{"compound": "tetragonal Hf2NiRuSb2", "space_group": "I-42d, tetragonal", "system": "at 300 K", "method": "DFT-r2SCAN", "median mean free path (MFP) of heat-conducting phonons [nm]": 71, "median vg of heat-carrying phonons [km/s]": 2.5, "median lifetime of heat-carrying phonons [ps]": 23}
{"compound": "monoclinic Sr2(SeO4)F2", "space_group": "C2/c, monoclinic", "system": "at 600 K", "method": "DFT-r2SCAN", "median mean free path (MFP) of heat-conducting phonons [nm]": 3.0, "median vg of heat-carrying phonons [km/s]": 2.2, "median lifetime of heat-carrying phonons [ps]": 1.3}
{"compound": "orthorhombic Na2PtO2", "space_group": "Immm, orthorhombic", "system": "at 600 K", "method": "DFT-r2SCAN", "median mean free path (MFP) of heat-conducting phonons [nm]": 20, "median vg of heat-carrying phonons [km/s]": 3.2, "median lifetime of heat-carrying phonons [ps]": 6.1}
{"compound": "monoclinic CuGaTeS", "space_group": "Cc, monoclinic", "system": "at 300 K", "method": "DFT-r2SCAN", "median mean free path (MFP) of heat-conducting phonons [nm]": 150, "median vg of heat-carrying phonons [km/s]": 2.3, "median lifetime of heat-carrying phonons [ps]": 64}